First-principles data

Cu2ZnSiTe3S (Cm), (010)-oriented surface by DFT (r2SCAN) (remark: on (010), next to Cu) -> r2SCAN activation energy for dissociation of adsorbed H2 0.72 eV, ΔE‡_diss from H2(g) (r²SCAN) 0.639 eV, H2 dissociation TS energy (r2SCAN) 0.64 eV